Calculated properties

Task: estimate the r²SCAN result for Li18Rh4Be3H15 (#107).
Answer: conventional cell volume 730.4 Å³ and number of atoms in the cell 80

Q: What does r²SCAN give for InAl7As7P (#8)?
A: The conventional cell volume is 741.3 Å³ and the number of atoms in the cell is 32.

Task: estimate the r2SCAN+D3(BJ)-ATM result for Sc2AgCu (#63).
Answer: conventional cell volume (Z = 4) 291.8 Å³

Task: estimate the r²SCAN result for Ba3SrRu2O9 (#15).
Answer: conventional cell volume 933.0 Å³ and number of formula units Z 4